BaRuSbO6 (space group P312), at 600 K | r2SCAN meta-GGA | heat-carrier mean free path (median): 10 nm | median group velocity of heat-carrying phonons: 2.6 km/s | median τ$_{ph}$ (heat carriers): 4.6 ps
NbSbO$_4$ (space group Pna2$_1$, #33), native Sb interstitial (Sb$_{\mathrm{i}}$), at the defect's most favorable μ limit | r²SCAN with HSE06 band edges (remark: further charges may be stable) | formation energy E$_f$ of the defect with charge +5 for a Fermi level at the top of the valence band: -6.69 eV | formation energy E$_f$ of the defect with charge +4 for a Fermi level at the top of the valence band: -4.93 eV | formation energy E$_f$ of the defect with charge +3 for a Fermi level at the top of the valence band: -3.90 eV | formation energy E$_f$ of the defect with charge +2 for a Fermi level at the top of the valence band: -0.56 eV | formation energy E$_f$ of the defect with charge +1 for a Fermi level at the top of the valence band: 2.07 eV
Y$_3$GeOS (space group P2$_1$/m, #11) | r2SCAN meta-GGA | occupation n_2p per O atom: 4.9 | centre of gravity of the occupied O 2p states with respect to the Fermi energy: -5.53 eV | occupation n_3p per S atom: 4.7 | centre of gravity of the occupied S 3p states with respect to the Fermi energy: -4.94 eV
Ta$_2$O$_5$ (space group Cm, #8), hole-type charge carriers | r²SCAN + SOC | Seebeck coefficient α for a doping density of 1e+18/cm³ at 600 K: 797 uV/K | Seebeck coefficient α for a doping density of 1e+19/cm³ at 600 K: 599 uV/K | Seebeck coefficient α for a doping density of 1e+20/cm³ at 600 K: 402 uV/K | Seebeck coefficient α for a doping density of 1e+21/cm³ at 600 K: 209 uV/K
MgKRbH$_4$ (100) surface (space group I4mm, #107), slab thickness = 6.1 Å | r2SCAN meta-GGA | VBM depth below vacuum: 3.58 eV
Zr$_5$ScP$_6$ (space group C2/m, #12) | r2SCAN meta-GGA | scandium 3d density of states at the Fermi energy per eV per scandium atom: 0.42 | zirconium 4d density of states at the Fermi energy per eV per zirconium atom: 0.68 | phosphorus 3p density of states at the Fermi energy per eV per phosphorus atom: 0.12
W$_2$CuLuO$_8$ (space group P2/c, #13) | r2SCAN meta-GGA | energy spacing of the two uppermost valence bands: 0.18 eV
LiRbGe (space group C2/m, #12) | r²SCAN+rVV10 | atomic volume: 35.3 Å³ per atom
InNb$_3$Ti (space group C2/m, #12) | r2SCAN meta-GGA | worst-axis ρ$_{0λ}$: 21.2 ×10⁻¹⁶ Ω m²
HfScSe$_3$ (space group C2/m, #12) | r2SCAN meta-GGA | wavelength at the reflectance minimum: 700 nm | minimum reflectance of the dip: 16 %
AlTmO$_3$ (space group Pnma, #62) | r2SCAN meta-GGA | elastic shear modulus: 131 GPa | Young's modulus E: 328 GPa
IrMnMgO$_6$ (space group P-31c, #163) | HSE06 hybrid DFT | calculated bandgap: 0.71 eV
Ti3Nb2Mo (space group C2/m), (010) surface | r2SCAN meta-GGA | electron work function: 4.45 eV
Al$_2$InZnSr (space group Imm2, #44) | PET-OMAD-S (machine-learned potential) | atomic volume: 22.1 Å³ per atom
AlCs$_9$O$_4$ (space group I4/mcm, #140) | r²SCAN+rVV10 | atomic volume: 52.9 Å³ per atom
Hf$_5$C$_4$O (space group R-3m, #166) | r2SCAN meta-GGA | electronic density of states near the Fermi level (within about 0.2 eV): 0.264 states/eV per atom | shear modulus (VRH average): 164.7 GPa | Young's modulus (Voigt–Reuss–Hill average): 399.7 GPa | elastic constant C$_{11}$: 474.5 GPa | elastic constant C$_{12}$: 110.1 GPa | elastic constant C$_{13}$: 124.3 GPa